DFT results

| formula | space group | theory | remark | result |
|---|---|---|---|---|
| Ga35CuN36 | P3m1 | DFT-r2SCAN | - | unit cell volume (72 atoms) 818.6 Å³; volume per atom 11.37 Å³ |
| Ta4Nb2Zr2Si3Ge | I4mm | GAM | - | unit cell volume 408.4 Å³; number of formula units Z 2 |
| Ca2LaAgF8 | I4/mmm | DFT-HSE06 | - | unit cell volume (24 atoms) 357.4 Å³ |
| CSi2O6 | C222 | DFT-PBEsol | - | unit cell volume 209.7 Å³; number of formula units Z 2; volume per atom 11.65 Å³ |
| Sn2SiGeO8 | Imm2 | MACE-MPA-0 (machine-learned potential) | - | unit cell volume 257.5 Å³; number of atoms in the cell 24 |
| HfBa2S2Se2 | I4/mmm | PET-OMat-S (machine-learned potential) | - | unit cell volume (14 atoms) 409.7 Å³; volume per atom 29.27 Å³ |
| ordered CdS0.25Te0.75 | I-42m | rMS-RPBEl | - | unit cell volume (16 atoms) 530.3 Å³ |
| TiCu2Si | P4/mmm | SevenNet-l3i5 (machine-learned potential) | - | unit cell volume (4 atoms) 53.45 Å³; volume per atom 13.36 Å³ |
| Hf3SSe5 | P31m | vdW-DF2 | - | unit cell volume (9 atoms) 248.1 Å³ |
| InAu2Ce | Fm-3m | DFT-PBEsol | - | unit cell volume 342.4 Å³; number of formula units Z 4 |
| Li4Ti3S8 | R-3m | DFT-r2SCAN | - | unit cell volume (hexagonal axes, 45 atoms) 770.4 Å³ |
| rock-salt CaO | Fm-3m | rigid-ion Morse (force field) | - | unit cell volume 108.9 Å³; number of atoms in the cell 8 |
| VAlO4 | F-43m | MACE-MPA-0 (machine-learned potential) | - | unit cell volume (24 atoms) 525.2 Å³; volume per atom 21.88 Å³ |
| MnAu | Pm-3m | PET-OMat-S (machine-learned potential) | not the ground state | unit cell volume 33.13 Å³; number of formula units Z 1; volume per atom 16.57 Å³ |
| Ga2Sc3In2P7 | I4mm | MACE-MPA-0 (machine-learned potential) | - | unit cell volume 539.1 Å³; number of formula units Z 2 |
| TaTiGe2 | Amm2 | DFT-PBEsol | - | unit cell volume 129.0 Å³; number of formula units Z 2 |
| NaK2As | Cmcm | DFT-HSE06 | - | unit cell volume 549.3 Å³; number of atoms in the cell 16 |
| Ge5Si2C | Cmm2 | PET-MAD-S 1.6 (machine-learned potential) | - | unit cell volume 300.6 Å³; number of formula units Z 2 |
| RbMgP | P4/nmm | DFT-PBEsol | - | unit cell volume 157.1 Å³; number of formula units Z 2; volume per atom 26.18 Å³ |
| Zn4As2IBr | I-4 | DFT-r2SCAN | - | unit cell volume 418.4 Å³; number of atoms in the cell 16 |
| LiNaK4P2 | C2/m | DFT-r2SCAN | - | unit cell volume 923.5 Å³; number of formula units Z 4 |
| Hg2Cd3Te5 | I-4m2 | Stillinger-Weber (force field) | - | unit cell volume 677.4 Å³; number of formula units Z 2 |
| NbCs5O4F2 | Amm2 | r2SCAN+rVV10 | - | unit cell volume (24 atoms) 615.4 Å³ |
| ordered ZnGa1.5Al0.5In | Immm | r2SCAN+SOC | - | unit cell volume (16 atoms) 300.2 Å³ |